trigonal CaPb2ZnTe2O12 (P-3)
functional: r2SCAN+rVV10
total spin moment: 0.00 μB/formula unit

monoclinic HfMoSe3Te (Pm)
functional: HSE03
remark: another spin order may be lower
net moment per formula unit: 2.13 μB

orthorhombic La12Ni5Sn2 (Imm2)
functional: r2SCAN meta-GGA
magnetic moment per formula unit: 0.00 μB

monoclinic Ta2PtSe7 (C2/m)
functional: r2SCAN+rVV10
net moment: 0.00 μB/formula unit

orthorhombic MgGaAl (Pnma)
functional: DFT (PBE)
magnetic moment per formula unit: 0.00 μB

monoclinic Sr8Bi4O17 (Cm)
functional: r2SCAN meta-GGA
total magnetic moment: 0.00 μB per formula unit

rhombohedral ZnAlAsS (R3m)
functional: r2SCAN meta-GGA
net moment per formula unit: 0.00 μB

cubic carbon dioxide (CO2) (Pa-3)
functional: r2SCAN+rVV10
total spin moment: 0.00 μB/formula unit

monoclinic zinc bichromate (ZnCr2O7) (C2/c)
functional: r2SCAN+U
net magnetic moment: 0.00 μB per formula unit

tetragonal SrNi9Zn4 (I4/mcm)
functional: r2SCAN meta-GGA
net moment: 2.03 μB/formula unit

Fe4Co3Ge (Im-3m)
functional: r2SCAN meta-GGA
net magnetic moment: 16.98 μB per formula unit

Rb4TiVF10 (C2/m)
functional: HSE06 hybrid DFT
remark: another spin order may be lower
magnetic moment: 3.00 μB/formula unit

trigonal CoNi2Cu (P3m1)
functional: DFT (PBEsol)
remark: another spin order may be lower
total spin moment per formula unit: 2.74 μB

cubic RhCuBe2 (Fm-3m)
functional: r2SCAN meta-GGA
magnetic moment: 0.00 μB/formula unit

orthorhombic Y2Co4SiGeAs2 (Amm2)
functional: OFR2
remark: another spin order may be lower
total magnetic moment: 2.59 μB per formula unit

orthorhombic Ba2PaO4 (Pbam)
functional: r2SCAN meta-GGA
remark: the magnetic order is undecided
magnetic moment per formula unit: 1.00 μB

tetragonal Tl4CdTe3 (I4/mcm)
functional: r2SCAN+rVV10
magnetic moment: 0.00 μB/formula unit

VNi (Pm-3m)
functional: r2SCAN+rVV10
remark: another spin order may be lower
total spin moment: 2.42 μB per formula unit

tetragonal HgZnTe2 (I-42d)
functional: r2SCAN+rVV10
net magnetic moment: 0.00 μB per formula unit

monoclinic La3Ge2Br3 (C2/m)
functional: r2SCAN+rVV10
total spin moment: 0.00 μB per formula unit

tetragonal CaFeO2 (P4/mmm)
functional: r2SCAN meta-GGA
remark: other calculations of this phase find no net moment
magnetic moment: 3.41 μB/formula unit

hexagonal Co2NiCu (P-6m2)
functional: DFT (PBE)
remark: another spin order may be lower
net magnetic moment per f.u.: 3.99 Bohr magnetons

Y4CoSn8 (Pmm2)
functional: r2SCAN meta-GGA
total spin moment: 0.00 μB per formula unit

Fe2TiO5 (Cmc21)
functional: r2SCAN+U
total magnetic moment: 0.00 μB/formula unit